DFT results

crystal & space group & case & method & DOS near EF (about ±0.2 eV) [states/eV per atom] & strain energy [meV atom⁻¹] & average in-plane stress (tensile positive) [GPa] \\
\hline
AlCu & R-3m & +0.8% biaxial strain in the (10-10) plane & PBE & 0.330 & 0.688 & 1.234 \\